Compound & Space group & Theory & Remark & Result \\
\hline
CeYAl$_4$ & F$\bar{4}$3m & DFT-PBE & - & unit cell volume 497.2 Å³; number of formula units Z 4; volume per atom 20.72 Å³ \\
Mo$_2$SSe$_3$ & P$\bar{3}$m1 & GFN1-xTB (tight binding) & doubtful: it relaxed to a cell whose proportions differ from the given one's by over 8% & unit cell volume 235.7 Å³; number of formula units Z 2 \\
rock-salt sodium bromide & - & DFT (r2SCAN) & - & unit cell volume (8 atoms) 209.4 Å³; volume per atom 26.18 Å³ \\
ZrAuCu$_3$Ni & R3m & EAM (force field) & - & unit cell volume (hexagonal axes, Z = 3) 246.4 Å³ \\
NbCo4Ni3Si4 & Pm & PET-OMat-S (machine-learned potential) & - & unit cell volume (12 atoms) 139.8 Å³; volume per atom 11.65 Å³ \\
Na2MgTl6 & P63/mcm & DFT (r2SCAN) & - & unit cell volume 506.5 Å³; number of atoms in the cell 18; volume per atom 28.14 Å³ \\
Cs$_2$AuBi & Cmcm & DFT-PBEsol & - & unit cell volume (Z = 4) 676.4 Å³ \\
Ni$_2$PdCuIn$_2$ & P$\bar{6}$m2 & hybrid DFT (HSE06) & - & unit cell volume (6 atoms) 90.15 Å³ \\
La$_3$In & Fm$\bar{3}$m & PET-MAD-S 1.6 (machine-learned potential) & - & unit cell volume 509.6 Å³; number of formula units Z 4; volume per atom 31.85 Å³ \\
Li$_3$AgB$_2$ & P3m1 & DFT (r2SCAN) & - & unit cell volume 79.68 Å³; number of formula units Z 1; volume per atom 13.28 Å³ \\
Ba$_2$B$_2$S$_5$ & P1 & DFT (r2SCAN) & - & unit cell volume 257.3 Å³; number of formula units Z 1 \\
Sc$_3$C & R$\bar{3}$m & MACE-MPA-0 (machine-learned potential) & - & unit cell volume (hexagonal axes) 238.3 Å³; number of atoms in the cell 12 \\
In$_2$CoNiSn$_2$ & R3m & DFT (r2SCAN) & - & unit cell volume (hexagonal axes, Z = 3) 349.6 Å³ \\
Sr2PtGe & Amm2 & PET-OMAD-S (machine-learned potential) & - & unit cell volume 220.0 Å³; number of atoms in the cell 8 \\
HgMgSeTe & Pmm2 & DFT-PBE & - & unit cell volume 128.0 Å³; number of formula units Z 1; volume per atom 32.00 Å³ \\
NaAgH$_2$S$_2$ & Pccm & DFT-PBE & - & unit cell volume 247.3 Å³; number of formula units Z 2 \\
PbSn$_4$SeTe$_4$ & I4mm & SG4 & - & unit cell volume 604.9 Å³; number of atoms in the cell 20 \\
RbCu$_2$Ga$_3$O$_6$ & R$\bar{3}$m & DFT (r2SCAN) & - & unit cell volume (hexagonal axes, Z = 3) 418.7 Å³ \\
CsTlClI & P4mm & DFT-PBE & - & unit cell volume 193.0 Å³; number of formula units Z 1 \\
NaTbO2 & I41/amd & DFT (r2SCAN) & - & unit cell volume (Z = 4) 219.9 Å³; volume per atom 13.74 Å³ \\
Zr$_3$Mn$_2$ & I4/mmm & DFT (r2SCAN) & - & unit cell volume 197.8 Å³; number of formula units Z 2 \\
BaAg$_2$SnS$_4$ & I222 & CHGNet 0.3.0 (machine-learned potential) & - & unit cell volume 414.4 Å³; number of atoms in the cell 16; volume per atom 25.90 Å³ \\
BaSr$_2$MoN$_4$ & Pmn2$_1$ & DFT (r2SCAN) & - & unit cell volume 324.0 Å³; number of atoms in the cell 16 \\
CuAlTe$_2$ (copper aluminum telluride) & P$\bar{3}$m1 & DFT (r2SCAN) & - & unit cell volume (Z = 2) 231.5 Å³ \\
CaMgAsBr & P4/nmm & DFT-PBEsol & - & unit cell volume (8 atoms) 194.0 Å³ \\
Cu$_2$CoI$_4$ & Fmm2 & MACE-MPA-0+D3(BJ) (machine-learned potential) & - & unit cell volume (Z = 4) 803.8 Å³; volume per atom 28.71 Å³ \\
Bi$_2$TeSe & P3m1 & GFN1-xTB (tight binding) & - & unit cell volume 344.9 Å³; number of formula units Z 3; volume per atom 28.74 Å³ \\
K2SrNi2S4 & C2/m & DFT-PBEsol & - & unit cell volume (18 atoms) 426.8 Å³ \\
Pd6ZrO8 & Fm-3m & DFT (r2SCAN) & - & unit cell volume (60 atoms) 862.2 Å³ \\
Ti$_2$Si & I4/mcm & DFT (r2SCAN) & - & unit cell volume (Z = 4) 185.0 Å³ \\
SrRuRhAs$_2$ & I$\bar{4}$m2 & vdW-DF2 & - & unit cell volume (10 atoms) 220.7 Å³; volume per atom 22.07 Å³ \\
SnNb2S4 & R-3m & DFT (r2SCAN) & - & unit cell volume (hexagonal axes) 434.5 Å³; number of atoms in the cell 21 \\